Q: What does RPBE give for CrB-type tantalum monoboride (remark: −0.89 eV on another face)?
A: The DFT (RPBE) adsorption energy for H* is -0.43 eV.

Task: estimate the r2SCAN meta-GGA result for monoclinic Ir2Sm5 [C2/c, #15].
Answer: density of states at the Fermi level 0.95 per eV per atom

Task: estimate the r2SCAN + SOC result for electrons as charge carriers in orthorhombic Ca4NPSe [Cmcm, #63].
Answer: highest power factor normalised by the relaxation time at 300 K 3.1 ×10¹⁰ W/(m K² s), highest power factor normalised by the relaxation time at 600 K 8.3 ×10¹⁰ W/(m K² s) and highest power factor normalised by the relaxation time at 900 K 15 ×10¹⁰ W/(m K² s)

Task: estimate the r2SCAN+rVV10 result for the (011) surface plane of orthorhombic B7BeLa2 [Pnma, #62].
Answer: surface energy σ 2.05 J/m2

Task: estimate the r2SCAN meta-GGA result for BaYAgSTe2 [Cmcm].
Answer: E_form -1.64 eV atom⁻¹

Q: What does r2SCAN+rVV10 give for amorphous Si25.8La7.3Al5.4O43N18.4 (remark: a learned potential made the glass)?
A: The mean Born effective charge (BEC) on aluminum atoms is 2.80 e, the mean Born effective charge (BEC) on lanthanum atoms is 4.01 e, the mean Born effective charge (BEC) on nitrogen atoms is -2.30 e, the mean Born effective charge (BEC) on oxygen atoms is -1.97 e and the mean Born effective charge (BEC) on silicon atoms is 3.23 e.

Task: estimate the GGA-PBEsol result for rhombohedral Co3Cu4IrTe8 [R-3m, #166].
Answer: lowest zone-center optical phonon frequency (negative if imaginary) -57.99 cm⁻¹

Q: What does PET-OMAD-S (machine-learned potential) give for monoclinic Bi3O12SbW2 [Cm, #8]?
A: The max. Γ phonon freq. (computed cell) is 866.1 cm⁻¹.

Q: What does AM05 give for ScInN2 [P3m1] (-4.5% uniaxial strain along [1-100])?
A: The calculated minimum direct energy gap is 1.347 eV.

Task: estimate the HSE06 hybrid DFT result for orthorhombic IrO4Ru [Cmmm, #65] (1:1 superlattice).
Answer: calculated electronic band gap 0.00 eV

Q: What does r2SCAN meta-GGA give for a (110)-oriented film of EuIn4 (around 9 Å in thickness)?
A: The electron work function is 3.66 eV.

Task: estimate the HSE06 hybrid DFT result for monoclinic O21Tl2V8 [C2/m, #12].
Answer: ε_inf 5.07, refr. index 2.25, refractive index anisotropy (Δn) 0.339, reflectance R (hν < Eg) 0.148 and electronic polarizability 55.8 Å³ per formula unit

Task: estimate the r2SCAN meta-GGA result for tetragonal Au2CuTa [P4/mmm, #123].
Answer: E_form -0.05 eV atom⁻¹

Task: estimate the r2SCAN meta-GGA result for EuZnAsF [P4/nmm] (at 300 K).
Answer: lattice contribution to the thermal conductivity 4.0 W/(m·K), isotopically pure lattice thermal conductivity 4.1 W/(m·K), phonon thermal conductivity κph in grains of size 100 nm 2.8 W/(m·K), lattice component of thermal diffusivity 1.9 mm²/s, CV/V 2.11 MJ/(m³ K) and anharmonic linewidth/frequency (heat-capacity-weighted, %) 2.1

Task: estimate the r2SCAN+rVV10 result for orthorhombic AgBaLuSe3 [Cmcm, #63].
Answer: volume 26.0 A^3/atom

Q: What does r2SCAN meta-GGA give for trigonal BaO6SbTa [P-31c, #163] (temp. 300 K)?
A: The cubic anharmonic force as a percentage of the harmonic force at classical thermal displacements is 14, the % of heat-carrying phonon scattering from 4ph processes is 7 and the percentage of lattice thermal conductivity from wave-like tunnelling is 5.